Computed values

[r2SCAN] triclinic strontium titanium tantalum carbide SrTi7Ta8C16 in P-1, no. 2: cell volume V = 354.9 Å³, number of atoms in the cell = 32
[PET-OMat-S (machine-learned potential)] hexagonal sodium copper selenide NaCuSe in P6_3/mmc, no. 194: conventional cell volume = 123.1 Å³, number of atoms in the cell = 6
[r2SCAN] tetragonal AgN2P in I-42d, no. 122: conventional cell volume = 176.5 Å³, number of atoms in the cell = 16
[PBE+U] hexagonal holmium gadolinium iridium carbide Ho3GdIr14C6 in P6/mmm, no. 191: unit-cell volume = 343.9 Å³, number of formula units Z = 1, volume per atom = 14.33 Å³
[PBEsol] RuCo in R-3m (remark: not the ground state): volume of the conventional unit cell (hexagonal axes, Z = 3) = 71.39 Å³
[r2SCAN] Gd3ReO7 in Cmcm: conventional cell volume (Z = 4) = 581.7 Å³
[r2SCAN-L] KRhSe2 in R-3m: unit cell volume (hexagonal axes) = 276.7 Å³, number of atoms in the cell = 12
[r2SCAN+rVV10] rhombohedral platinum sulfide PtS2 in R-3m, no. 166: cell volume V (hexagonal axes, 9 atoms) = 178.7 Å³